Calculated properties

| Compound | Symmetry | Method | Result |
|---|---|---|---|
| KBiP₄O₁₂ | P2₁ | DFT (r2SCAN) | number of electrons in occupied 3p states per K atom 6.0; occupied K 3p band center relative to the valence band maximum -10.68 eV; number of electrons in occupied 6s states per Bi atom 1.9; occupied Bi 6s band center relative to the valence band maximum -7.24 eV; number of electrons in occupied 6p states per Bi atom 1.1; occupied Bi 6p band center relative to the valence band maximum -4.81 eV |
| ZnInGa₄ | C2/m | DFT (r2SCAN) | number of electrons in occupied 3d states per Zn atom 9.9; zinc 3d band centre (filled states only, Fermi level at zero) -7.83 eV; number of electrons in occupied 5s states per In atom 1.2; indium 5s band centre (filled states only, Fermi level at zero) -4.60 eV; number of electrons in occupied 5p states per In atom 1.6; indium 5p band centre (filled states only, Fermi level at zero) -4.07 eV |
| NiPt2Sn4 | R-3m | DFT (r2SCAN) | number of electrons in occupied 3d states per Ni atom 8.9; nickel 3d band centre (filled states only, Fermi level at zero) -1.79 eV; number of electrons in occupied 5d states per Pt atom 9.0; platinum 5d band centre (filled states only, Fermi level at zero) -3.98 eV; number of electrons in occupied 5s states per Sn atom 1.5; tin 5s band centre (filled states only, Fermi level at zero) -7.60 eV |
| Sr₂PtAl | R3m | r²SCAN+rVV10 | number of electrons in occupied 5d states per Pt atom 9.3; platinum 5d band centre (filled states only, Fermi level at zero) -3.57 eV; number of electrons in occupied 3p states per Al atom 2.5; aluminum 3p band centre (filled states only, Fermi level at zero) -2.59 eV |
| Tl2PuTa3O12 | R-3m | r²SCAN+U | number of electrons in occupied 6s states per Tl atom 1.9; occupied Tl 6s band center relative to the valence band maximum -3.12 eV; number of electrons in occupied 6p states per Tl atom 0.3; occupied Tl 6p band center relative to the valence band maximum -2.64 eV; number of electrons in occupied 6d states per Pu atom 1.6; occupied Pu 6d band center relative to the valence band maximum -3.75 eV |
| Ca₂SnMoO₆ | P2₁/c | DFT (r2SCAN) | number of electrons in occupied 2p states per O atom 5.1; occupied O 2p band center relative to the valence band maximum -4.53 eV |
| Y₄Ga₁₂Al | Im3̄m | DFT (r2SCAN) | number of electrons in occupied 4d states per Y atom 2.2; yttrium 4d band centre (filled states only, Fermi level at zero) -2.73 eV; number of electrons in occupied 4s states per Ga atom 1.1; gallium 4s band centre (filled states only, Fermi level at zero) -6.35 eV; number of electrons in occupied 4p states per Ga atom 2.0; gallium 4p band centre (filled states only, Fermi level at zero) -3.55 eV |
| Co₄Ni₂Ir₃ | C2/m | DFT (r2SCAN) | number of electrons in occupied 3d states per Co atom 7.7; cobalt 3d band centre (filled states only, Fermi level at zero) -2.83 eV; number of electrons in occupied 3d states per Ni atom 8.8; nickel 3d band centre (filled states only, Fermi level at zero) -2.27 eV; number of electrons in occupied 5d states per Ir atom 8.0; iridium 5d band centre (filled states only, Fermi level at zero) -3.67 eV |
| Sr₂Pd₃GaSn₄ | P4̄m2 | DFT (r2SCAN) | number of electrons in occupied 4d states per Pd atom 9.4; palladium 4d band centre (filled states only, Fermi level at zero) -3.22 eV; number of electrons in occupied 4s states per Ga atom 1.2; gallium 4s band centre (filled states only, Fermi level at zero) -6.60 eV; number of electrons in occupied 4p states per Ga atom 2.3; gallium 4p band centre (filled states only, Fermi level at zero) -3.59 eV |
| Bi4In2S9 | P-3c1 | r²SCAN+rVV10 | number of electrons in occupied 6s states per Bi atom 2.0; occupied Bi 6s band center relative to the valence band maximum -10.22 eV; number of electrons in occupied 6p states per Bi atom 2.1; number of electrons in occupied 5s states per In atom 0.9; occupied In 5s band center relative to the valence band maximum -6.69 eV; number of electrons in occupied 5p states per In atom 1.6 |
| thallium dihydrogen phosphate (TlH₂PO₄) | P1̄ | DFT (r2SCAN) | number of electrons in occupied 6s states per Tl atom 1.9; occupied Tl 6s band center relative to the valence band maximum -2.18 eV; number of electrons in occupied 6p states per Tl atom 0.4; occupied Tl 6p band center relative to the valence band maximum -2.86 eV; number of electrons in occupied 1s states per H atom 0.4; occupied H 1s band center relative to the valence band maximum -7.87 eV |
| Y₄Bi₂N | I4/mmm | r²SCAN+rVV10 | number of electrons in occupied 2p states per N atom 4.1; nitrogen 2p band centre (filled states only, Fermi level at zero) -4.10 eV |
| epsilon-HfH2 | I4/mmm | DFT (r2SCAN) | number of electrons in occupied 5d states per Hf atom 3.2; hafnium 5d band centre (filled states only, Fermi level at zero) -3.84 eV; number of electrons in occupied 1s states per H atom 1.1; hydrogen 1s band centre (filled states only, Fermi level at zero) -7.12 eV |
| EuMn₄Al₈ | I4/mmm | DFT (r2SCAN) | number of electrons in occupied 5d states per Eu atom 2.4; europium 5d band centre (filled states only, Fermi level at zero) -2.59 eV; number of electrons in occupied 4f states per Eu atom 6.7; europium 4f band centre (filled states only, Fermi level at zero) -0.46 eV; number of electrons in occupied 3d states per Mn atom 5.8; manganese 3d band centre (filled states only, Fermi level at zero) -2.37 eV |
| AlBr₃·6H₂O | R3̄c | r²SCAN+rVV10 | number of electrons in occupied 3p states per Al atom 0.7; occupied Al 3p band center relative to the valence band maximum -6.52 eV; number of electrons in occupied 2p states per O atom 5.0; occupied O 2p band center relative to the valence band maximum -5.72 eV; number of electrons in occupied 1s states per H atom 0.4; occupied H 1s band center relative to the valence band maximum -7.97 eV |
| NbPdCu | P-6m2 | DFT (r2SCAN) | number of electrons in occupied 4d states per Nb atom 4.3; niobium 4d band centre (filled states only, Fermi level at zero) -2.20 eV; number of electrons in occupied 4d states per Pd atom 9.2; palladium 4d band centre (filled states only, Fermi level at zero) -3.50 eV; number of electrons in occupied 3d states per Cu atom 9.7; copper 3d band centre (filled states only, Fermi level at zero) -2.91 eV |
| MgNi₄Ga₈ | I4/mmm | DFT (r2SCAN) | number of electrons in occupied 3d states per Ni atom 8.9; nickel 3d band centre (filled states only, Fermi level at zero) -2.36 eV; number of electrons in occupied 4s states per Ga atom 1.1; gallium 4s band centre (filled states only, Fermi level at zero) -7.23 eV; number of electrons in occupied 4p states per Ga atom 2.3; gallium 4p band centre (filled states only, Fermi level at zero) -4.57 eV |
| Sr2EuCu2RuO8 | P4/mmm | r²SCAN+U | number of electrons in occupied 4d states per Ru atom 5.6; occupied Ru 4d band center relative to the valence band maximum -4.82 eV; number of electrons in occupied 2p states per O atom 5.1; occupied O 2p band center relative to the valence band maximum -3.00 eV |
| BaIn₄Sn₃ | P4/mmm | DFT (r2SCAN) | number of electrons in occupied 5s states per Sn atom 1.4; tin 5s band centre (filled states only, Fermi level at zero) -7.49 eV; number of electrons in occupied 5p states per Sn atom 2.8; tin 5p band centre (filled states only, Fermi level at zero) -3.07 eV |
| C8H10N4O5 | P-1 | r²SCAN+rVV10 | number of electrons in occupied 2p states per C atom 2.5; occupied C 2p band center relative to the valence band maximum -5.36 eV; number of electrons in occupied 1s states per H atom 0.6; occupied H 1s band center relative to the valence band maximum -6.48 eV; number of electrons in occupied 2p states per O atom 4.6; occupied O 2p band center relative to the valence band maximum -2.83 eV |
| C17H13IN2O2Pd | P-1 | r²SCAN+rVV10 | number of electrons in occupied 2p states per C atom 2.7; occupied C 2p band center relative to the valence band maximum -5.30 eV; number of electrons in occupied 2p states per O atom 4.6; occupied O 2p band center relative to the valence band maximum -4.81 eV; number of electrons in occupied 5p states per I atom 5.5; occupied I 5p band center relative to the valence band maximum -1.06 eV |
| AuSn2Sb2 | Pbam | r²SCAN+rVV10 | number of electrons in occupied 5s states per Sb atom 1.8; antimony 5s band centre (filled states only, Fermi level at zero) -9.11 eV; number of electrons in occupied 5p states per Sb atom 3.3; antimony 5p band centre (filled states only, Fermi level at zero) -3.15 eV |
| ZrNiRu2B | P4/mmm | DFT (r2SCAN) | number of electrons in occupied 4d states per Zr atom 2.8; zirconium 4d band centre (filled states only, Fermi level at zero) -2.89 eV; number of electrons in occupied 3d states per Ni atom 8.8; nickel 3d band centre (filled states only, Fermi level at zero) -2.46 eV; number of electrons in occupied 4d states per Ru atom 7.4; ruthenium 4d band centre (filled states only, Fermi level at zero) -2.81 eV |
| LaYMo₂O₈ | I4̄ | r²SCAN+U | number of electrons in occupied 5d states per La atom 1.1; occupied La 5d band center relative to the valence band maximum -5.13 eV; number of electrons in occupied 4f states per La atom 0.2; occupied La 4f band center relative to the valence band maximum -4.07 eV; number of electrons in occupied 4d states per Y atom 1.1; occupied Y 4d band center relative to the valence band maximum -5.11 eV |
| PbMgNiF₆ | P3̄1c | r²SCAN+U | number of electrons in occupied 2p states per F atom 5.7; occupied F 2p band center relative to the valence band maximum -3.14 eV |
| ordered CdTe₀.₇₅Se₀.₂₅ | Pmm2 | r²SCAN+rVV10 | number of electrons in occupied 4p states per Se atom 5.2; occupied Se 4p band center relative to the valence band maximum -2.42 eV |
| CaBiCrO5 | P21/c | r²SCAN+U | number of electrons in occupied 2p states per O atom 4.9; occupied O 2p band center relative to the valence band maximum -3.88 eV |
| BaTeSe₂ | C222 | r²SCAN+rVV10 | number of electrons in occupied 4p states per Se atom 4.8; selenium 4p band centre (filled states only, Fermi level at zero) -2.64 eV |
| Y2SnTe | R-3m | r²SCAN+rVV10 | number of electrons in occupied 5s states per Te atom 1.7; tellurium 5s band centre (filled states only, Fermi level at zero) -12.05 eV; number of electrons in occupied 5p states per Te atom 4.6; tellurium 5p band centre (filled states only, Fermi level at zero) -3.72 eV |
| C₁₃H₁₃FO₄ | P2₁ | r²SCAN+rVV10 | number of electrons in occupied 2p states per F atom 5.4; occupied F 2p band center relative to the valence band maximum -4.76 eV |
| Rh2HfGa | Fm-3m | DFT (r2SCAN) | number of electrons in occupied 4p states per Ga atom 2.3; gallium 4p band centre (filled states only, Fermi level at zero) -4.07 eV |
| Y₆RhZn₅ | Cmmm | DFT (r2SCAN) | number of electrons in occupied 4d states per Y atom 2.4; yttrium 4d band centre (filled states only, Fermi level at zero) -1.87 eV; number of electrons in occupied 4d states per Rh atom 8.4; rhodium 4d band centre (filled states only, Fermi level at zero) -2.44 eV; number of electrons in occupied 3d states per Zn atom 9.9; zinc 3d band centre (filled states only, Fermi level at zero) -7.26 eV |